compound	symmetry	system	theory	result	measured
LaYNi2Si4	Amm2	-	r²SCAN	unscreened Drude plasma energy 4.43 eV; minimum unscreened plasma energy over polarizations 3.46 eV; position of the lowest plasmon resonance 15.85 eV; fraction of incident sunlight absorbed by an opaque specimen 46 %; luminous transmittance T_lum for a 10 nm thin film 28 %; energy width ΔE of the hyperbolic window 0.00 eV	-
NiPd2Tc3	P63/mmc	-	r²SCAN	mass per unit volume 11.36 g/cc; energy relative to competing phases 80 meV atom⁻¹; cohesive energy (E_coh) 5.29 eV atom⁻¹; electronic density of states at the Fermi level N(E_F) 0.77 per eV per atom	-
Na2SrPbBr6	R3	on the lattice of Na2SrPbCl6	r²SCAN	theoretical smallest valence-to-conduction band gap at the same k-point 4.193 eV	-
La4Ni3O10	Cmce	neutral vacancy on the La sublattice (VLa), Wyckoff site 8f, x = 0, y = 0.2, z = 0.49, La-rich chemical potential	r²SCAN+U	unrelaxed formation energy E_f 12.43 eV; net moment change -3 μ_B	-
Ga2NiPtTi2	P-6m2	-	r²SCAN	Ti 3d partial density of states at the Fermi level per eV per Ti atom 0.79; Ni 3d partial density of states at the Fermi level per eV per Ni atom 0.41; Pt 5d partial density of states at the Fermi level per eV per Pt atom 0.21; Ga 4s partial density of states at the Fermi level per eV per Ga atom 0.019; Ga 4p partial density of states at the Fermi level per eV per Ga atom 0.23	-
Lu2PdSi3	Pmmn	-	a learned potential, on a structure that the potential relaxed and DFT didn't	mean atomic volume of the structure optimised with a machine-learned potential and not with DFT 17.93 Å³/atom; MLIP formation energy (MLIP-relaxed structure, no DFT relaxation) -0.778 eV atom⁻¹; energy relative to competing phases from a machine-learning potential, on a geometry optimized with the potential but not with DFT 74 meV atom⁻¹	-
InPS3Se	P1	-	r²SCAN+rVV10	dω/dP of the highest-frequency phonon 5.0 cm-1/GPa; Grüneisen parameter of the highest-frequency mode 0.23; lowest mode Grüneisen constant from 50 cm-1 upwards 0.17; K_0 25 GPa	-
Ag4Ni3Sb2O10	C2/m	at 600 K	r²SCAN+U	lattice thermal conductivity along the a axis within a single 100 nm grain 3.9 W m-1 K-1; b-axis lattice thermal conductivity of a single 100 nm grain 3.4 W m-1 K-1; c-axis κ_ph within one 100 nm crystallite 5.1 W m-1 K-1	-
BaO4Yb2	Pnma	-	r²SCAN	G-modulus 66.4 GPa; elastic modulus 170 GPa; Poisson ratio (ν) 0.28; mass per unit volume 8.67 g/cc; B 129 GPa; A^U 0.14	-
Ag4Co3ReTe16	P-1	-	r²SCAN+rVV10	mass per unit volume 8.01 g/cc; energy relative to competing phases 40 meV atom⁻¹; cohesive energy (E_coh) 3.23 eV atom⁻¹; electronic density of states at the Fermi level N(E_F) 0.33 per eV per atom	-
paraguanajuatite (Bi2Se3)	-	-	HSE06+D3	cell parameter a 4.133 Å; c lattice constant 29.51 Å; mass per unit volume 7.471 g/cc; nearest-neighbor distance averaged over all atoms 2.885 Å; shortest Se–X distance (X in the first shell) 2.839 Å; largest Se–ligand distance in the first coordination shell 3.068 Å	a = 4.14 Å, density = 7.51 g/cm³ (298 K)
BiC2GaSc4	P-6m2	-	BEEF-vdW	cell volume per atom 18.3 Å³/atom	-
Ge4Sc3	Cmcm	-	GGA-PBEsol	magnetic moment 0.00 Bohr magnetons per atom	-
Ag2Mg2O6Te	C2/m	electron transport	HSE06 with spin–orbit coupling	Seebeck coefficient at 900 K and a carrier concentration of 1e+18 cm⁻³ -553 uV/K; Seebeck coefficient at 900 K and a carrier concentration of 1e+19 cm⁻³ -356 uV/K; Seebeck coefficient at 900 K and a carrier concentration of 1e+20 cm⁻³ -171 uV/K	-
BiS6Sc3	P21/m	(001) facet, Sc termination above S	r²SCAN	tensile surface stress τ averaged over in-plane directions -0.6 N/m	-
CuZn2GaS4	I-42m	-	r²SCAN+rVV10	mass per unit volume 4.32 g/cc; energy relative to competing phases 3 meV atom⁻¹; cohesive energy (E_coh) 3.69 eV atom⁻¹	-